Computed values

At the r2SCAN level, CoRhSe4 (#14) shows a principal component of the electric field gradient at the cobalt site of -2.42 ×10²¹ V/m², a ηQ(Co) of 0.86, an abs(CQ) for Co of 24.6 MHz, a highest Co NQR frequency of 4.85 MHz, a principal component of the electric field gradient at the rhodium site of -4.19 ×10²¹ V/m² and a ηQ(Rh) of 0.46. According to r2SCAN+rVV10, bulk Janus 3R-molybdenum sulfoselenide has a principal component of the electric field gradient at the molybdenum site of -7.12 ×10²¹ V/m², a ηQ(Mo) of 0.00, an abs(CQ) for Mo of 3.79 MHz, a highest Mo NQR frequency of 1.14 MHz, a principal component of the electric field gradient at the selenium site of -10.7 ×10²¹ V/m² and a ηQ(Se) of 0.00. At the r2SCAN level, Zr6PtSb2 (#189) shows a principal component of the electric field gradient at the antimony site of 1.85 ×10²¹ V/m², a ηQ(Sb) of 0.00, an abs(CQ) for Sb of 24.3 MHz and a highest Sb NQR frequency of 7.28 MHz. According to r2SCAN+rVV10, LiCaBr3 (#11) has a principal component of the electric field gradient at the lithium site of 0.055 ×10²¹ V/m², a ηQ(Li) of 0.98, an abs(CQ) for Li of 0.053 MHz, a highest Li NQR frequency of 0.030 MHz, a principal component of the electric field gradient at the calcium site of 0.73 ×10²¹ V/m² and a ηQ(Ca) of 0.54. According to r2SCAN+rVV10, CdGa2Br2Cl2 (#12) has a principal component of the electric field gradient at the bromine site of -15.9 ×10²¹ V/m², a ηQ(Br) of 0.26, an abs(CQ) for Br of 119 MHz, a highest Br NQR frequency of 60.1 MHz, a principal component of the electric field gradient at the chlorine site of 5.45 ×10²¹ V/m² and a ηQ(Cl) of 0.24. According to r2SCAN, Ba2Ni3Al9 (C2/c) has a principal component of the electric field gradient at the barium site of 3.32 ×10²¹ V/m², a ηQ(Ba) of 0.19, an abs(CQ) for Ba of 18.9 MHz and a highest Ba NQR frequency of 9.53 MHz. At the r2SCAN level, ZrCoZn11 (#12) shows a principal component of the electric field gradient at the zirconium site of -4.17 ×10²¹ V/m², a ηQ(Zr) of 0.04, an abs(CQ) for Zr of 17.7 MHz, a highest Zr NQR frequency of 5.32 MHz, a principal component of the electric field gradient at the cobalt site of 3.33 ×10²¹ V/m² and a ηQ(Co) of 0.39. According to r2SCAN+rVV10, Fr2PoSe2 (#36) has a principal component of the electric field gradient at the polonium site of -227 ×10²¹ V/m² and a ηQ(Po) of 0.10. At the r2SCAN level, Ca2PdPt3Si4 (P-4m2) shows a principal component of the electric field gradient at the calcium site of 1.18 ×10²¹ V/m², a ηQ(Ca) of 0.24, an abs(CQ) for Ca of 1.17 MHz, a highest Ca NQR frequency of 0.248 MHz, a principal component of the electric field gradient at the palladium site of 5.80 ×10²¹ V/m² and a ηQ(Pd) of 0.00. According to r2SCAN, Sr3Au9Ga2 (#71) has a principal component of the electric field gradient at the gallium site of -7.38 ×10²¹ V/m², a ηQ(Ga) of 0.57, an abs(CQ) for Ga of 30.5 MHz and a highest Ga NQR frequency of 16.1 MHz. According to r2SCAN, Pd2CuSi4 (#166) has a principal component of the electric field gradient at the palladium site of -3.43 ×10²¹ V/m², a ηQ(Pd) of 0.00, an abs(CQ) for Pd of 54.7 MHz, a highest Pd NQR frequency of 16.4 MHz, a principal component of the electric field gradient at the copper site of -3.23 ×10²¹ V/m² and a ηQ(Cu) of 0.00. According to r2SCAN+U+rVV10, TlZnCrCl6 (#149) has a principal component of the electric field gradient at the thallium site of -8.06 ×10²¹ V/m², a ηQ(Tl) of 0.00, a principal component of the electric field gradient at the zinc site of 0.41 ×10²¹ V/m², a ηQ(Zn) of 0.02, an abs(CQ) for Zn of 1.21 MHz and a highest Zn NQR frequency of 0.363 MHz. At the r2SCAN level, Y2MnNi3P4 (#115) shows a principal component of the electric field gradient at the yttrium site of -0.24 ×10²¹ V/m², a ηQ(Y) of 0.94 and a principal component of the electric field gradient at the manganese site of -0.01 ×10²¹ V/m². According to r2SCAN, La6FeSn2 (#189) has a principal component of the electric field gradient at the iron site of -5.05 ×10²¹ V/m², a ηQ(Fe) of 0.10, a principal component of the electric field gradient at the tin site of -0.73 ×10²¹ V/m² and a ηQ(Sn) of 0.49. At the r2SCAN level, Pd5AuAs (#123) shows a principal component of the electric field gradient at the arsenic site of 2.13 ×10²¹ V/m², a ηQ(As) of 0.00, an abs(CQ) for As of 16.1 MHz and a highest As NQR frequency of 8.03 MHz. According to r2SCAN+U, ZnV3O(PO4)3 (#4) has a principal component of the electric field gradient at the zinc site of -2.54 ×10²¹ V/m², a ηQ(Zn) of 0.50, an abs(CQ) for Zn of 7.51 MHz and a highest Zn NQR frequency of 2.15 MHz. At the r2SCAN level, MgMoRh6 (#123) shows a principal component of the electric field gradient at the magnesium site of 0.21 ×10²¹ V/m², a ηQ(Mg) of 0.00, an abs(CQ) for Mg of 0.990 MHz, a highest Mg NQR frequency of 0.297 MHz, a principal component of the electric field gradient at the molybdenum site of -2.94 ×10²¹ V/m² and a ηQ(Mo) of 0.00. At the r2SCAN+rVV10 level, CaMgPBr (#166) shows a principal component of the electric field gradient at the calcium site of 0.30 ×10²¹ V/m², a ηQ(Ca) of 0.00, an abs(CQ) for Ca of 0.293 MHz, a highest Ca NQR frequency of 0.063 MHz, a principal component of the electric field gradient at the magnesium site of 0.34 ×10²¹ V/m² and a ηQ(Mg) of 0.00. At the r2SCAN+U level, Mg2FeSbO6 (R3) shows a principal component of the electric field gradient at the iron site of 1.73 ×10²¹ V/m², a ηQ(Fe) of 0.02, a principal component of the electric field gradient at the antimony site of 1.57 ×10²¹ V/m², a ηQ(Sb) of 0.01, an abs(CQ) for Sb of 20.7 MHz and a highest Sb NQR frequency of 6.20 MHz. At the r2SCAN+U+rVV10 level, RbBa2Cr2Cl11 (#139) shows a principal component of the electric field gradient at the rubidium site of -1.06 ×10²¹ V/m², a ηQ(Rb) of 0.00, an abs(CQ) for Rb of 3.43 MHz, a highest Rb NQR frequency of 1.72 MHz, a principal component of the electric field gradient at the barium site of -2.93 ×10²¹ V/m² and a ηQ(Ba) of 0.00. At the r2SCAN level, Cu7GaAl4 (P-1) shows a principal component of the electric field gradient at the gallium site of -1.05 ×10²¹ V/m², a ηQ(Ga) of 0.36, an abs(CQ) for Ga of 4.36 MHz and a highest Ga NQR frequency of 2.23 MHz. According to r2SCAN, TiPt12In3 (P4/mmm) has a principal component of the electric field gradient at the titanium site of -0.32 ×10²¹ V/m², a ηQ(Ti) of 0.00, an abs(CQ) for Ti of 1.91 MHz and a highest Ti NQR frequency of 0.410 MHz. At the r2SCAN level, Ca4PtIn (#15) shows a principal component of the electric field gradient at the indium site of -7.41 ×10²¹ V/m², a ηQ(In) of 0.69, an abs(CQ) for In of 138 MHz and a highest In NQR frequency of 22.2 MHz. According to r2SCAN, Cu4HfSe4 (#121) has a principal component of the electric field gradient at the hafnium site of -0.47 ×10²¹ V/m², a ηQ(Hf) of 0.00, an abs(CQ) for Hf of 37.9 MHz, a highest Hf NQR frequency of 8.13 MHz, a principal component of the electric field gradient at the selenium site of -4.23 ×10²¹ V/m² and a ηQ(Se) of 0.20. At the r2SCAN level, CrSn2 (#70) shows a principal component of the electric field gradient at the chromium site of -2.41 ×10²¹ V/m², a ηQ(Cr) of 0.32, an abs(CQ) for Cr of 8.73 MHz and a highest Cr NQR frequency of 4.44 MHz. At the r2SCAN+rVV10 level, AlPTe4 (#112) shows a principal component of the electric field gradient at the tellurium site of 70.1 ×10²¹ V/m² and a ηQ(Te) of 0.34. According to r2SCAN, NiPtSb (#11) has a principal component of the electric field gradient at the nickel site of 1.03 ×10²¹ V/m², a ηQ(Ni) of 0.58, an abs(CQ) for Ni of 4.04 MHz, a highest Ni NQR frequency of 2.13 MHz, a principal component of the electric field gradient at the antimony site of -5.59 ×10²¹ V/m² and a ηQ(Sb) of 0.52. According to r2SCAN+rVV10, Ag2AlSnSe4 (#82) has a principal component of the electric field gradient at the aluminum site of 0.26 ×10²¹ V/m², a ηQ(Al) of 0.00, an abs(CQ) for Al of 0.928 MHz, a highest Al NQR frequency of 0.278 MHz, a principal component of the electric field gradient at the tin site of -1.98 ×10²¹ V/m² and a ηQ(Sn) of 0.00. At the r2SCAN+U level, PbMgMn2F8 (#65) shows a principal component of the electric field gradient at the lead site of 18.7 ×10²¹ V/m², a ηQ(Pb) of 0.09, a principal component of the electric field gradient at the magnesium site of 0.89 ×10²¹ V/m², a ηQ(Mg) of 0.09, an abs(CQ) for Mg of 4.26 MHz and a highest Mg NQR frequency of 1.28 MHz. At the r2SCAN level, CuScSnSe2S (Cmcm) shows a principal component of the electric field gradient at the sulfur site of -5.15 ×10²¹ V/m², a ηQ(S) of 0.41, an abs(CQ) for S of 8.64 MHz and a highest S NQR frequency of 4.44 MHz. At the r2SCAN level, Zr2CuAs4 (#115) shows a principal component of the electric field gradient at the zirconium site of 2.20 ×10²¹ V/m², a ηQ(Zr) of 0.71, an abs(CQ) for Zr of 9.36 MHz, a highest Zr NQR frequency of 2.60 MHz, a principal component of the electric field gradient at the copper site of 0.89 ×10²¹ V/m² and a ηQ(Cu) of 0.00. According to r2SCAN+rVV10, Y4Bi3P (Cmmm) has a principal component of the electric field gradient at the phosphorus site of 0.50 ×10²¹ V/m² and a ηQ(P) of 0.77.